PBEsol+D3(BJ) run on C₂ClNO (P1̄, no. 2) (remark: doubtful) finished: hole conductivity effective mass (directional harmonic mean) = 3.572 mₑ
r2SCAN run on polar lithium osmate finished: number of 5d electrons per osmium atom in filled states = 5.3, occupied Os 5d band centre relative to the VBM = -4.57 eV, number of 2p electrons per oxygen atom in filled states = 4.9, occupied O 2p band centre relative to the VBM = -4.47 eV
r2SCAN+rVV10 with HSE06 band edges run on cubic GeTe(100)/BaZrO₃(100) interface, lattice match 3 finished: VBM of the film relative to the substrate = 2.59 eV, CBM of the film relative to the substrate = -1.81 eV
r2SCAN+U+rVV10 run on Cs2CrCl2F4 (I4/mmm) finished: formation energy per atom = -2.6 eV per atom
r2SCAN+rVV10 run on CuK₂P (Cmcm, no. 63) finished: cell volume per atom = 25 Å³ per atom
HSE06 with spin–orbit coupling run on In0.1875Ga0.8125P/GaAs0.5625P0.4375 on GaAs(001) finished: CBM of the second layer relative to the first layer = 0.055 eV, VBM of the first layer relative to the second layer = -0.231 eV, calculated band gap E_g of the first layer = 1.849 eV, calculated band gap E_g of the second layer = 1.672 eV
r2SCAN run on CuAlSi (F-43m) finished: abs. cross section per particle volume (small sphere in water, 400–700 nm) = 4.5 μm²/μm³, abs. cross section per particle volume (small sphere in water, 700–1350 nm) = 8.2 μm²/μm³
r2SCAN with spin–orbit coupling run on GaNb3O9 (Pmc21), electrons finished: (S²σ/τ)_max at T = 300 K = 12 ×10¹⁰ W/(m K² s), (S²σ/τ)_max at T = 600 K = 25 ×10¹⁰ W/(m K² s), (S²σ/τ)_max at T = 900 K = 32 ×10¹⁰ W/(m K² s)
PBEsol run on SrNa₂S₂ (P3̄m1, no. 164) finished: n_avg (long-wavelength limit, mean over directions) = 2.018, birefringence n_∥ − n_⊥ relative to the optic axis = -0.034
MS2 run on iron(II) sulfate (FeSO₄) (Pnma, no. 62) finished: site-resolved spin magnetic moment of Fe = 3.34 Bohr magnetons; vs measured: FeSO4 (orthorhombic, Cmcm): ordered moment 4.1 μB (for Fe, 4.2 K)
r2SCAN run on GaCr3Se5 (C2/m) finished: E_above_hull = 90 meV/atom, cohesive energy E_c = 3.59 eV per atom, ρ_calc = 5.15 g/cm^3
optB86b-vdW run on CdPb₃STe₃ (Amm2, no. 38) finished: calculated smallest direct gap = 0.709 eV